First-principles data

Compound; Space group; Functional; Remark; Magnetic moment [μB per formula unit]
AlF₆LiRb₂; P-3m1; r2SCAN; -; 0.00
Ca₈Mn₁₅NaSb₁₆; Cm; r2SCAN+rVV10; -; 4.99
B₃CMn₃; P6₃/mmc; PBE; another spin order may be lower; 5.19
RbCeIn2Cl6; R3; r2SCAN+U; -; 1.0
CoSi₃Zr₃; Cmcm; r2SCAN; -; 0.00
Ag2ZrF7; Cmcm; PBE0; -; 0.00
Mn7Co5O16; C2; r2SCAN; another spin order may be lower; 1.99
Al₂CSi; R-3m; r2SCAN; -; 0.00
Mg12Cd2Zn4Ni3O21; Cm; r2SCAN+U; the magnetic order is undecided; 6.00
LiPrZn2Al2; Cmmm; r2SCAN; 4f moments left out; 0.00
BaMgSn; P4/nmm; r2SCAN+rVV10; -; 0.00
F₃ORu; I4/m; r2SCAN+rVV10; -; 0.00
BPt₉; P-31m; PBE; -; 0.00
B₄CrZr; Cmmm; r2SCAN; -; 0.00
K₃O₆Pb₄; R3; r2SCAN; -; 0.00
AlMgO₆SiY; Ibca; r2SCAN; -; 0.00